DFT results

Sr2MnGeSe5 (space group Cmc21, No. 36)
functional: r2SCAN+rVV10
magnetic moment per atom: 0.00 Bohr magnetons per atom

Ba3FeSb2O6 (space group C2/m, No. 12)
functional: r2SCAN+U
Fermi-level DOS including spin-orbit effects: 0.19 per eV per atom

LaSbOTe2 (space group P4/nmm, No. 129)
functional: r2SCAN+rVV10
ε1 at 633 nm: -1.1
imaginary part of the dielectric constant at a wavelength of 633 nm: 7.7

Hf2WN (space group Immm, No. 71)
functional: HSE06
lowest Γ-point phonon frequency excluding acoustic modes (imaginary reported as negative): 105.7 cm^-1